r²SCAN run on Mg2HgO3 (space group P-3m1, #164) finished: volume of the conventional unit cell (6 atoms) = 65.34 Å³, volume per atom = 10.89 Å³